Calculations on monoclinic CuHgInTe₃ [No. 8] with HSE06 with spin–orbit coupling yield a hole mass in the heaviest direction of 0.80 m_e, a hole density of states mass of 0.36 m_e and an effective density of valence states at 300 K of 5.5e+18 per cm³.